DFT results

DFT-r2SCAN run on Rb4KF5 (I4/m) finished: average QTAIM atomic volume of Rb = 26.1 Å^3, average QTAIM atomic volume of K = 20.5 Å^3, average QTAIM atomic volume of F = 18.3 Å^3
DFT (LDA) run on boron nitride (F-43m), shear strain of +2.25% between the [110] and [001] directions finished: total energy per atom referenced to zero strain = 4.312 meV atom⁻¹, shear stress τ = 10.68 GPa